Mo4V5Ti (P4/mmm) | DFT (r2SCAN) | cell volume V (10 atoms) 145.3 Å³
Ag2K4Te3 (Cmcm) | DFT (r2SCAN) | cell volume V (36 atoms) 1512 Å³
IrLaGe2Si (I4mm) | optB88-vdW | cell volume V 199.2 Å³ | number of atoms in the cell 10 | volume per atom 19.92 Å³
KPdCmO3 (C2/m) | DFT (r2SCAN) | cell volume V 370.6 Å³ | number of atoms in the cell 24
XeF2 (I4/mmm) | r²SCAN+D3(BJ) | cell volume V 125.3 Å³ | number of atoms in the cell 6 | volume per atom 20.89 Å³
Ti12Cs23O35 (P1) | r²SCAN+U | cell volume V 1648 Å³ | number of atoms in the cell 70
MgAl2GeN4 (Pmn21) | DFT (r2SCAN) | cell volume V 176.6 Å³ | number of formula units Z 2
Ga5InSc4La2 (I4/mmm) | PET-OMat-S (machine-learned potential) | cell volume V 528.6 Å³ | number of formula units Z 2
W3B4 (Cmmm) | DFT-PBEsol | cell volume V (14 atoms) 142.1 Å³ | volume per atom 10.15 Å³
CuSc5Se2S6 (R3m) | DFT-PBEsol | cell volume V (hexagonal axes, 42 atoms) 888.1 Å³
ordered Mg0.2Zn0.8Te0.4Se0.6 (P1) | DFT-PBEsol | cell volume V 252.9 Å³ | number of atoms in the cell 10
defect chalcopyrite HgGa2S4 (I-4) | PET-OMAD-S (machine-learned potential) | cell volume V 311.3 Å³ | number of atoms in the cell 14 | volume per atom 22.24 Å³
NbMg5O6 (C2/m) | AM05 | cell volume V (Z = 2) 239.5 Å³ | volume per atom 9.980 Å³
CdNaCsO2 (C2/m) | DFT-PBEsol | cell volume V 372.6 Å³ | number of atoms in the cell 20
Pr2Rh3Ge5 (Ibam) | DFT (r2SCAN) | cell volume V (Z = 4) 741.2 Å³
Ir2CoVTaMgSb3 (Cm) | DFT (r2SCAN) | cell volume V (18 atoms) 335.2 Å³
WMo3Te8 (Pmm2) | rev-vdW-DF2 | cell volume V (12 atoms) 304.6 Å³
Mg3SnO (Pm-3m) | MACE-MPA-0 (machine-learned potential) | cell volume V 81.71 Å³ | number of atoms in the cell 5
C15H18ClNO2 (P-1) | r²SCAN+rVV10 | cell volume V 654.9 Å³ | number of atoms in the cell 74
AlInAsBi (Pmm2) | hybrid DFT (HSE06) | cell volume V 119.9 Å³ | number of atoms in the cell 4 | volume per atom 29.97 Å³
Mn2IrCoGe2 (P-6m2) | DFT-PBEsol | cell volume V 77.04 Å³ | number of atoms in the cell 6
Sn8Ti3Hf (P422) | PET-OMat-S (machine-learned potential) | cell volume V 281.1 Å³ | number of formula units Z 1 | volume per atom 23.42 Å³
VWO5 (I4mm) | DFT-PBEsol | cell volume V (Z = 2) 231.0 Å³
Co6ZrSi2Ge4 (P-6m2) | optB88-vdW | cell volume V (13 atoms) 169.0 Å³ | volume per atom 13.00 Å³